Calculated properties

Within hybrid DFT (HSE06), orthorhombic Zn$_{3}$MgS$_{2}$Se$_{2}$ (space group #25) is found to have a unit-cell volume of 177.8 Å³ and a number of formula units Z of 1.

monoclinic scandium(III) telluride (space group #11) was studied in r2SCAN+rVV10, where its unit cell volume (10 atoms) equals 299.5 Å³.

Within DFT-PBEsol, Sr3Sc4O9 (space group R3) is found to have a volume of the conventional unit cell (hexagonal axes) of 650.8 Å³ and a number of atoms in the cell of 48.

Within HSE06+D3, 1T-platinum(IV) sulfide is found to have a cell volume V of 51.15 Å³, a number of atoms in the cell of 3 and a volume per atom of 17.05 Å³.

Within CHGNet 0.3.0+D3(BJ) (machine-learned potential), 3C-aluminum nitride is found to have a unit cell volume (Z = 4) of 83.50 Å³.

tetragonal intermetallic Ti$_{5}$Fe$_{4}$Ir (space group #123) was studied in SevenNet-0 (machine-learned potential), where its unit cell volume (Z = 1) equals 133.7 Å³.

Within r2SCAN+D3, RbZr3I4Br2 (space group P-1) is found to have a cell volume of 665.2 Å³ and a number of atoms in the cell of 20.

ZnMnF4 (space group Pnc2) was studied in r2SCAN+U, where its unit-cell volume (12 atoms) equals 145.4 Å³ and its volume per atom equals 12.12 Å³.